Calculations on Be2HgZnTeSe3 (No. 8) ((001)-plane biaxial strain: -0.8%) with GGA-PBEsol yield a m_e* of 0.11 mₑ.

With r²SCAN, we obtain for InPS4 (I-4) a formation energy of -0.49 eV per atom.